Calculated properties

rock-salt potassium iodide (KI) was studied in PET-OMAD-S (machine-learned potential), where its mean linear expansion coefficient α at 300 K equals 38.90 ×10⁻⁶ K⁻¹, its Grüneisen γ(300 K) equals 1.450, its constant-pressure heat capacity (Cp) at 300 K equals 51.86 J/(mol K) and its S at 298.15 K equals 109.86 J/(mol K). When it is measured, the linear thermal expansion coefficient is 40.2 10⁻⁶/K (293 K), the Grüneisen parameter is 1.58 (expansion), the heat capacity is 52.93 J/(mol K) (298 K) and the standard entropy is 106.3 J/(mol K) (cubic, 298 K).